Crystal & Symmetry & Case & Functional & Remark & Result \\
\hline
SrSc$_2$S$_4$ & Pnma & S self-interstitial & r²SCAN with HSE06 band edges & further charges may be stable & emission FWHM at 300 K for hole capture in charge state -2 0.53 eV \\
alpha-SrSiO3 & C2/c & Cl on O's site, site 8f at 0.22 0.41 0.38 & r²SCAN with HSE06 band edges & - & emission FWHM at 300 K for hole capture in charge state -1 0.82 eV \\
Bi$_6$Ti$_3$TeO$_{18}$ & P1 & Ti-on-Te antisite & r²SCAN with HSE06 band edges & further charges may be stable & emission FWHM at 300 K for electron capture in charge state +1 0.55 eV \\
HgGa$_4$P$_4$Se & R3m & Ni atom occupying a Ga lattice site, on the 3a site, fractional coordinates 0, 0, 0.59 & r²SCAN with HSE06 band edges & - & emission FWHM at 300 K for hole capture in charge state -2 0.25 eV \\
BaTiF6 & R-3m & Ga on Ti's site & r²SCAN with HSE06 band edges & further charges may be stable & emission FWHM at 300 K for electron capture in charge state 0 0.96 eV \\
wurtzite CdSe & P6$_3$mc & Se-on-Cd antisite & DD-RSH-CAM & further charges may be stable & emission FWHM at 300 K for electron capture in charge state +1 0.43 eV \\
KLi$_2$AsSe$_4$ & I$\bar{4}$2m & vacant Se site & r²SCAN+rVV10 with HSE06 band edges & further charges may be stable & emission FWHM at 300 K for electron capture in charge state +1 0.44 eV \\
RbBaScSi3O9 & P21/c & Ba vacancy & r²SCAN with HSE06 band edges & further charges may be stable & emission FWHM at 300 K for electron capture in charge state -1 0.80 eV \\
beta-Si$_3$N$_4$ & - & In atom occupying a Si lattice site & r²SCAN with HSE06 band edges & further charges may be stable & emission FWHM at 300 K for electron capture in charge state 0 0.64 eV \\
Na$_{14}$Cd$_2$O$_9$ & P$\bar{3}$ & N atom occupying an O lattice site, Wyckoff position 6g (0.04, 0.69, 0.66) & r²SCAN with HSE06 band edges & - & emission FWHM at 300 K for hole capture in charge state -1 0.48 eV \\
MgGa2GeN4 & I-42m & Ge vacancy & r²SCAN with HSE06 band edges & further charges may be stable & emission FWHM at 300 K for hole capture in charge state 0 0.53 eV \\
α-AlF3 & R-3c & F vacancy & DD-RSH-CAM & - & emission FWHM at 300 K for hole capture in charge state 0 1.11 eV \\